Compound; Method; Work of separation W_sep [J m⁻²]; Shortest nearest-neighbor distance across the interface [Å]; Interfacial dipole shift [eV]
GaP(100) covered by ZnAl2Se4(100); r2SCAN+rVV10; 0.660; 2.51; 0.233